Q: What does DFT-r2SCAN give for Na3Ag2AuC6 (sodium silver gold carbide) (space group C2/m)?
A: The mean electron mass is 0.33 electron masses.

Q: What does r2SCAN+rVV10 give for Rb3AuHCl (space group P21/m)?
A: The mean Bader charge (Rb) is 0.80 e, the mean Bader charge (Au) is -0.80 e, the mean Bader charge (H) is -0.76 e and the mean Bader charge (Cl) is -0.85 e.